Simulation summary

1. Ga4NAs3 in #25: r2SCAN+D3(BJ) volume 19.1 Å³ per atom
2. wurtzite MgTe in P63mc, Ir substituting for Mg, 2.78% Ir: r2SCANh calculated widest gap near the Fermi level 1.715 eV, calculated gap between filled and empty levels 1.715 eV, net spin moment of the cell 3 μB, largest spin moment on one atom 1.753 μB [expt.: undoped MgTe (β, wurtzite, P63mc): band gap = 3.49 eV (direct)]
3. AgVO3 in #11: r2SCAN hole mass (along a) 1.4 m_e, hole mass (along b) 2.0 m_e, hole mass (normal to the ab plane) 47 m_e
4. delafossite CuInO2 in R-3m, Nd on In's site, in the growth that favours it most: r2SCAN with HSE06 band edges formation energy with Fermi level in mid gap 0.79 eV
5. SrPtCu4 in P-6m2: SevenNet-l3i5 (machine-learned potential) shear modulus (Hill average) 32.11 GPa, Young's modulus (Hill average) 86.11 GPa, elastic constant C11 123.0 GPa, elastic constant C12 65.46 GPa, elastic constant C13 72.00 GPa, elastic constant C33 151.4 GPa
6. Sr2BaCd3Pb2Te8 in #12: LDA (remark: doubtful: it includes the strain energy of another functional's geometry) energy of formation -0.76 eV per atom
7. Ba3Pd2Ge4 in #12: r2SCAN volume 27.2 Å³ per atom
8. Heusler MnCo2Si in #225: HSE12s density of states within about 0.4 eV of the Fermi level 0.538 states/eV per atom, spin polarisation near the Fermi level -53.45 %, largest spin moment on one atom 3.746 μB [expt.: ordered moment = 3.57 μB (Heusler, for Mn)]
9. ordered inverse spinel MgGa2O4 in #91, Zn incorporated on the Ga sublattice (Zn_Ga), site 4c at 0.25 0.25 0.38: r2SCAN with HSE06 band edges (remark: further charges may be stable) emission width at 300 K (electron capture at charge 0) 0.67 eV
10. Ba3Sc2Si3Te12 in #230: r2SCAN+rVV10 energy of formation -0.97 eV per atom
11. Sc6IrPt5 in #65: r2SCAN absorption of a small sphere in water (400 to 700 nm) 31 μm²/μm³, absorption of a small sphere in water (700 to 1350 nm) 5.3 μm²/μm³
12. sphalerite (ZnS), complex formed by Al incorporated on the Zn sublattice and a vacancy on the Zn sublattice (Al_Zn–V_Zn): HSE06 (remark: the host may rearrange around Al_Zn–v_Zn(+1)) transition level above valence band (+1/-1) 0.61 eV, transition level below conduction band (+1/-1) 2.76 eV
13. Hf2ZrS4Te2 in P-3m1: rev-vdW-DF2 energy of formation -1.41 eV per atom
14. Y3ZrH8 in #221: r2SCAN density 4.61 g/cm³, energy above competing phases 0 meV/atom, cohesive energy 3.82 eV/atom, states at Fermi level 0.20 per eV per atom
15. ZnP in #2: HSE06 calculated least direct gap 0.30 eV, calculated band gap with spin-orbit coupling 0.24 eV, calculated least direct gap with spin-orbit coupling 0.30 eV
16. BaMgGe in #129: r2SCAN mean linear thermal expansion (100 K) 12.5 ppm/K, mean linear thermal expansion (200 K) 15.6 ppm/K, mean linear thermal expansion (300 K) 16.4 ppm/K, mean linear thermal expansion (400 K) 16.6 ppm/K, mean linear thermal expansion (500 K) 16.8 ppm/K, mean linear thermal expansion (700 K) 16.9 ppm/K
17. Sr3Ta6Si4O26 in #189, Fe incorporated on the Ta sublattice (Fe_Ta): r2SCAN with HSE06 band edges (remark: further charges may be stable) emission width at 300 K (electron capture at charge -1) 0.84 eV
18. Ba2VO4 in #14, O 1s core electrons: r2SCAN+U binding energy from the valence band top 530.10 eV
19. LaW2Al4 in #139: HISS+SOC volume 17.8 Å³ per atom
20. Pm-3m RbCaF3(110) with a Pm-3m FeNi3(110) overlayer: r2SCAN+rVV10 with HSE06 band edges (remark: this method failed a lab check: a barrier's change between two metals on one substrate) electron barrier 2.24 eV, hole barrier 6.48 eV
21. BaAg2Sn2 in #139, -0.75% biaxial strain in the (100) plane: r2SCAN density of states within about 0.2 eV of the Fermi level 0.357 states/eV per atom, energy relative to the unstrained cell 1.098 meV/atom, mean in-plane stress, positive in tension -0.876 GPa
22. tetragonal LaOF, at 600 K: r2SCAN lattice thermal conductivity (a) 4.2 W/(m K), lattice thermal conductivity (b) 4.2 W/(m K), lattice thermal conductivity (c) 2.3 W/(m K)
23. Sr2SnVO6 in P21/c: HSE06 calculated least direct gap 2.80 eV, calculated band gap with spin-orbit coupling 2.77 eV
24. La2Rh4Sn3Bi in #115: r2SCAN nearest neighbours (Rh–Sn) 2.59 Å, nearest neighbours (Rh–Bi) 2.69 Å, nearest neighbours (La–Rh) 3.47 Å